DFT results

| formula | space group | case | functional | remark | result |
|---|---|---|---|---|---|
| La4PtPSe2 | P2/m | - | r2SCAN+rVV10 | metallic, and in good metals electrons carry most of the heat | bulk over shear modulus 2.43; longitudinal sound speed 3.98 km/s; transverse sound speed 2.05 km/s; mean sound speed 2.29 km/s; Debye temperature 225 K; minimum lattice thermal conductivity 0.49 W/(m K) |
| Pd9Ni2Te | P4/mmm | neutral Te antisite on the Pd site (site 4 of 4), 24-atom supercell | HSE06 | doubtful | net spin moment of the cell 7.191 μB |
| GaCu3 | Pm-3m | - | r2SCAN | - | lowest optical phonon at the zone centre (negative if imaginary) 156.6 cm⁻¹ |
| Ba2AuS3 | Immm | - | r2SCAN+rVV10 | - | daylight through a 10 nm film 83 %; width of hyperbolic range 1.42 eV; mean interband ε2 from 800 to 2500 nm 0.01 |
| Han purple (BaCuSi2O6) | I4/mmm | - | r2SCAN+U | - | density 4.22 g/cm³; energy above competing phases 7 meV/atom |
| calcium pyrophosphate | C2/m | - | r2SCAN | - | electron density of states mass 0.54 m_e; effective density of conduction states at 300 K 9.9e+18 per cm³; distance to the next conduction band 1.35 eV; hole mass 2.9 m_e; hole density of states mass 3.4 m_e; effective density of valence states at 300 K 1.6e+20 per cm³ |
| MgZnSe2 | Pna21 | light: 405, lifetime: 1, gap: HSE06, bands: semilocal, shift: -0.14 | HSE06, with r2SCAN's spin-orbit correction and a shift set by hand | with an input set by hand | calculated band gap in the cell 2.78 eV |
| La2CuSi | P2_1/m | - | r2SCAN | - | plasma frequency 2.36 eV; rms Fermi velocity 2.63 ×10⁵ m/s; resistivity times mean free path 25.0 ×10⁻¹⁶ Ω m²; lowest plasma frequency 2.13 eV; highest plasma frequency 2.65 eV; resistivity times mean free path along best axis 20.0 ×10⁻¹⁶ Ω m² |